KCuO2 (Cmcm) (at 600 K) was studied in r²SCAN, where its v_median of heat carriers along the axis of smallest κ equals 1.4 km s⁻¹ and its median lifetime of the phonons responsible for heat conduction along the hardest heat-flow direction equals 4.2 ps.
The (213̄0) surface plane of V₆Sn₂C (P3̄m1, #164) was studied in PBEsol, where its vacuum work function equals 4.21 eV.
TlInICl (R3m) was studied in r2SCAN+rVV10 shifted to the HSE06 gap, where its long-wavelength refractive index equals 2.42, its optical dielectric constant equals 5.84, its real part of the complex refractive index at 589 nm equals 2.71, its birefringence in the long-wavelength limit equals 0.205, its birefringence at 589 nm equals 0.414 and its threshold energy for direct absorption of 1 per micrometer equals 2.22 eV.
AgCuFe₂O₄ (P6̄m2, #187) was studied in PBEsol+DMFT, where its maximum PM-phase persistent d-shell moment equals 4.733 μB and its largest equal-time local magnetic moment of any d shell equals 4.758 μB.
weberite-type Na₂Te₂O₇ was studied in r²SCAN, where its energy above the hull (EAH) equals 0.0 meV/atom, its cohesion energy equals 3.80 eV per atom, its ρ_calc equals 5.01 g/cc and its SOC-corrected formation energy equals -1.369 eV per atom.
Within r²SCAN, NaTe (P1̄, #2) (remark: without LO-TO splitting) is found to have a highest phonon wavenumber at q = 0 (without LO–TO splitting) of 173 1/cm.
Within r²SCAN, Ba₂PuNbO₆ (C2/m, #12) is found to have a V/N of 15.7 Å³ per atom.
Ba₂PdPtIn₄ (Amm2, #38) was studied in r²SCAN, where its unscreened plasma energy ħω_pl equals 3.7 eV, its rms Fermi velocity √⟨v_F²⟩ equals 0.60 ×10⁶ m/s, its logarithmic moment ω_ln of the Eliashberg function equals 8.4 meV, its Allen–Dynes root-mean-square phonon frequency ω_2 equals 10 meV, its λ⟨(ħω)²⟩ equals 37 meV² and its λ-weighted median phonon energy equals 8.8 meV.
Within DD-RSH-CAM, zirconium at the lanthanum position (Zr_La) in double perovskite La₂MgGeO₆ is found to have a (3−/2−) thermodynamic transition level above the valence band edge of 6.69 eV and a (3−/2−) thermodynamic transition level below the conduction band edge of 0.41 eV.
C₂₄H₃₀CdN₄O₁₀S₂ (C2, #5) was studied in HSE06, where its calculated E_gap equals 5.14 eV.
Within WC, a neutral S vacancy (site 2 of 3) in Pb2Sn4S3Se3 (P3m1) (36-atom cell, from the pure elements) (remark: doubtful: it includes the strain energy of another functional's geometry) is found to have a defect formation energy of 2.23 eV.
Within r²SCAN, monoclinic MgB₁₂C₂ is found to have an elastic stiffness constant C44 of 220 GPa, an elastic stiffness constant C55 of 265 GPa, an elastic stiffness constant C66 of 224 GPa, an elastic stiffness constant C15 of 4.4 GPa, an elastic stiffness constant C25 of -53.3 GPa and an elastic stiffness constant C35 of 62.5 GPa.
A vacancy on the boron sublattice (V_B) in Ba₃Al(BO₃)₃ (R3̄, #148) was studied in r2SCAN with HSE06 band edges, where its (+/2+) thermodynamic transition level above the valence band edge equals 0.68 eV, its (+/2+) thermodynamic transition level below the conduction band edge equals 5.67 eV, its (0/+) thermodynamic transition level above the valence band edge equals 1.77 eV, its (0/+) thermodynamic transition level below the conduction band edge equals 4.57 eV, its (−/0) thermodynamic transition level above the valence band edge equals 1.86 eV and its (−/0) thermodynamic transition level below the conduction band edge equals 4.48 eV.
LaPdAuIn (R3m) was studied in r²SCAN, where its imaginary dielectric function ε_2 (interband only) at 3 eV equals 11 and its imaginary dielectric function ε_2 (interband only) at 5 eV equals 6.9.
Ca₂PdAlO₆ (P2₁/c, #14) was studied in r²SCAN, where its product of resistivity and electron mean free path along the least favourable axis equals 31.4 ×10⁻¹⁶ Ω m².
Within r2SCAN+rVV10, TiRu (100) on top of NbRu (101) is found to have a work of separation of 5.10 J/m^2, a closest atomic contact across the interface of 2.63 Å and a Φ(TiRu) − Φ(NbRu) of -0.57 eV.
Within PET-MAD-S 1.6 (machine-learned potential), Cu₂Al₃ (P3̄m1, #164) (uniaxially strained by -1% along [112̄0]) is found to have an elastic strain energy of 0.686 meV/atom and an applied uniaxial stress (σ > 0 for tension) of -1.415 GPa.
CsInTe₂ (C2/c, #15) was studied in r2SCAN+rVV10, where its ⟨V_Bader⟩(Cs) equals 41.7 Å^3, its ⟨V_Bader⟩(In) equals 24.0 Å^3 and its ⟨V_Bader⟩(Te) equals 52.6 Å^3.
Within r2SCAN+rVV10, CsLiLa2S4 (Cmcm) is found to have a ΔH_f of -2.18 eV per atom.
Within r²SCAN, CaAg₈Bi₃ (P3m1, #156) is found to have a Ca 3d projected DOS at the Fermi level (states/eV per Ca atom) of 0.30, an Ag 4d projected DOS at the Fermi level (states/eV per Ag atom) of 0.031, a Bi 6s projected DOS at the Fermi level (states/eV per Bi atom) of 0.023 and a Bi 6p projected DOS at the Fermi level (states/eV per Bi atom) of 0.47.
The (1 0 1) surface plane of Zn₂MoO₄(TeO₃) (P2₁, #4) (Zn-terminated, with O beneath, from the bulk band edges) was studied in r²SCAN, where its surface IP equals 7.33 eV.
Within HSE06, interstitial H in Ca11Al14O32 (C2) is found to have a (−/+) thermodynamic transition level above the valence band edge of 3.98 eV and a (−/+) thermodynamic transition level below the conduction band edge of 0.92 eV.
Ca₂Cu₃ZnGe₄ (P4̄m2, #115) was studied in r²SCAN, where its Ca-site V_zz equals 1.40 ×10²¹ V/m², its quadrupole asymmetry parameter for calcium equals 0.22, its magnitude of C_Q(Ca) equals 1.38 MHz, its frequency of the uppermost Ca NQR line equals 0.295 MHz, its Zn-site V_zz equals -1.34 ×10²¹ V/m² and its quadrupole asymmetry parameter for zinc equals 0.00.
NbCoAg (P6₃/mmc, #194) was studied in HSE06 (remark: doubtful), where its ΔH_f equals 0.31 eV per atom.
Within r2SCAN+rVV10, Ti7NbMo2Ni2 (I4mm) is found to have a calculated E_gap of 0.00 eV.
K₂SrPbF₈ (P2/m, #10) was studied in r²SCAN, where its n(K 3p) per atom summed over filled states equals 6.0, its mean energy of the filled potassium 3p states measured from the valence band edge equals -9.57 eV, its n(Pb 6s) per atom summed over filled states equals 0.8, its mean energy of the filled lead 6s states measured from the valence band edge equals -6.83 eV, its n(Pb 6p) per atom summed over filled states equals 0.7 and its mean energy of the filled lead 6p states measured from the valence band edge equals -3.75 eV.
CaO₂ (001) on top of CaS (100) was studied in r2SCAN+rVV10, where its work of separation equals 0.487 J/m^2, its closest atomic contact across the interface equals 2.48 Å and its interface dipole equals -0.206 eV.
Within r2SCAN+rVV10, LaAsTe (100) on top of K₃Sb (0001) is found to have a work of separation of 1.16 J/m^2, a closest atomic contact across the interface of 3.13 Å and an interface dipole of -0.08 eV.
SrCaBi₆ (P4/mmm, #123) was studied in r2SCAN+rVV10, where its shear elastic modulus equals 11.3 GPa, its Young's modulus E equals 31.4 GPa, its Poisson coefficient equals 0.39, its ρ_calc equals 9.28 g/cc, its K equals 49.6 GPa and its A_U equals 2.4.
Within HSE06, Zn₂SiO₄ phase III is found to have a calculated E_gap of 4.74 eV. Experimentally, Zn2SiO4 (willemite, R-3) has a band gap of 5.4 eV.
Within r2SCAN, with independent particles, Ir₂TiAl (I4/mmm, #139) is found to have a 365 nm k value of the film of 2.80 and a film n at 365 nm of 4.22.
Sc₄C₃ (I4̄3d, #220) was studied in r²SCAN, where its energy above the hull (EAH) equals 0.0 meV/atom, its cohesion energy equals 6.21 eV per atom and its ρ_calc equals 3.84 g/cc.